1. KAuBrCl2 [C2/m]: r2SCAN+rVV10 principal component of the electric field gradient at the potassium site -0.58 ×10²¹ V/m², asymmetry parameter of the electric field gradient at K 0.31, absolute value of the nuclear quadrupole coupling constant of potassium 0.839 MHz, highest-frequency K NQR line 0.426 MHz, principal component of the electric field gradient at the bromine site 36.7 ×10²¹ V/m², asymmetry parameter of the electric field gradient at Br 0.06
2. Y2GeTe4 [C2]: r2SCAN+rVV10 mean atomic volume 32.5 Å³/atom
3. Ag2TeS3 [C2/c]: DFT-r2SCAN imaginary part of the dielectric constant due to interband transitions at 3 eV 14, imaginary part of the dielectric constant due to interband transitions at 5 eV 7.2
4. CaPdAlGe [R3m]: DFT-PBEsol (remark: without LO-TO splitting) top zone-centre optical mode 328 cm^-1
5. Np2ONS [P3m1]: DFT-r2SCAN convex hull distance ΔE_hull 0.0 meV/atom, E_coh per atom 6.38 eV/atom, ρ 10.18 g/cc, formation energy E_f calculated with spin–orbit coupling (SOC) -2.490 eV/atom
6. Mg2Sn2AsP3 [C2]: r2SCAN+rVV10 and r2SCAN wavenumber ν̃ of the most intense IR line 332 cm^-1, intensity of the strongest IR band 581 km/mol, summed IR intensity ΣI_IR 2903 km/mol, maximum polar-mode LO frequency ωLO 385 cm^-1
7. PdSiSe3 [C2/m], for T = 600 K: r2SCAN+rVV10 median mean free path (MFP) of heat-conducting phonons 18 nm, median heat-carrier speed 2.1 km/s, κ-weighted median phonon relaxation time 8.2 ps
8. amorphous Ga56Al36Sn8 oxide: r2SCAN with HSE06's shift (remark: a learned potential made the glass) refractive index at a wavelength of 633 nm 1.823
9. C12H16N2O2S [P-1]: r2SCAN+rVV10 shifted to the HSE06 gap index of refraction at 589 nm along a principal axis tilted 27° from b 1.67, refractive index for 589 nm light polarised at an angle of 44° to the a-axis 1.76, n(589 nm) at 31° from c 1.80
10. PdInGa2 [Cmcm]: DFT-r2SCAN elastic tensor component C44 36.8 GPa, elastic tensor component C55 63.5 GPa, elastic tensor component C66 20.1 GPa
11. NaTi2O2(AsO4) [C2/c]: DFT-HSE06 calculated direct band gap 4.40 eV, calculated band gap in the presence of spin-orbit coupling 4.26 eV
12. RbCuO [I4/mmm], (110) surface, ending in 2 Rb over CuO2, from the bulk band edges: DFT-HSE06 surface electron affinity χ 0.64 eV
13. CaTl2I4 [C2/m]: HISS calculated direct band gap 3.761 eV
14. SrMg(110) (Pm-3m)/CaMg2Sb2(0001) (P-3m1) interface: r2SCAN+rVV10 d_min (film–substrate) 2.94 Å, interfacial dipole shift 0.21 eV
15. arsenopyrite-type RuAsS: DFT-r2SCAN modulus of elasticity in shear 115 GPa, modulus of elasticity 280 GPa, Poisson's ratio 0.22, ρ 7.09 g/cc, incompressibility K 165 GPa, A^U 0.32 [expt.: density = 7.08 g/cm³ (arsenopyrite type, 298 K, X-ray density)]
16. ordered ZrVSi0.25Ge0.75 [Pm]: DFT-PBEsol bulk elastic modulus 162 GPa